Simulation summary

r²SCAN+U predicts that CoZnSr3O6 in C2/c has a cell volume (Z = 4) of 566.7 Å³ and a volume per atom of 12.88 Å³.

DFT (PBEsol) predicts that ZnNa2OTe in P4/mmm has a unit cell volume of 89.83 Å³ and a number of formula units Z of 1.

DFT (r2SCAN) gives Hg5MgSe6 in R3 a volume of the unit cell (hexagonal axes, Z = 3) of 1048 Å³.

DFT (LDA) gives NiMo in Pmma a conventional cell volume of 49.44 Å³ and a number of atoms in the cell of 4.

DFT (r2SCAN) predicts that Pd3C in R-3c has a conventional cell volume (hexagonal axes) of 315.8 Å³ and a number of atoms in the cell of 24.

rSCAN gives Ta in Fm-3m a cell volume V (4 atoms) of 74.53 Å³.

r²SCAN+rVV10 gives CrGeOS in R3m a volume of the conventional unit cell (hexagonal axes, 12 atoms) of 180.8 Å³.

DFT (r2SCAN) gives Rh12Sr2As7 in P-6 a volume of the unit cell of 337.9 Å³ and a number of formula units Z of 1.

rev-vdW-DF2 predicts that ZrPt3S3Se5 in Pm has a cell volume V of 260.6 Å³, a number of formula units Z of 1 and a volume per atom of 21.72 Å³.

GFN1-xTB (tight binding) gives B1 InN a unit-cell volume (8 atoms) of 114.9 Å³.

PET-OMAD-S+D3(BJ) (machine-learned potential) gives ilmenite-type TiZnO3 in R-3 a conventional cell volume (hexagonal axes) of 301.2 Å³ and a number of formula units Z of 6.

DFT (r2SCAN) predicts that VGdO3 in Pnma has a volume of the unit cell of 229.8 Å³ and a number of formula units Z of 4.